According to r²SCAN shifted to the HSE06 gap, Li2YNpS4 (P2/m) has a refractive index at 589 nm in a direction 10° from the a axis of 2.48, a refractive index at 589 nm at 10° to the c axis of 2.74 and a RI at 589 nm (along b) of 3.04.